First-principles data

* Ba3Sc2WO9 in P-3m1, electrons: r2SCAN + spin-orbit coupling Seebeck coefficient at 900 K (doping 1e+18 per cm³) -775 μV/K, Seebeck coefficient at 900 K (doping 1e+19 per cm³) -576 μV/K, Seebeck coefficient at 900 K (doping 1e+20 per cm³) -379 μV/K, Seebeck coefficient at 900 K (doping 1e+21 per cm³) -183 μV/K
* potassium hexafluorophosphate in R-3, No. 148, holes in the valence band: r2SCAN + spin-orbit coupling (remark: The holes are so heavy that they may hop rather than move in bands, which the calculation assumes) Seebeck coefficient at 900 K (doping 1e+18 per cm³) 882 μV/K, Seebeck coefficient at 900 K (doping 1e+19 per cm³) 683 μV/K, Seebeck coefficient at 900 K (doping 1e+20 per cm³) 485 μV/K, Seebeck coefficient at 900 K (doping 1e+21 per cm³) 288 μV/K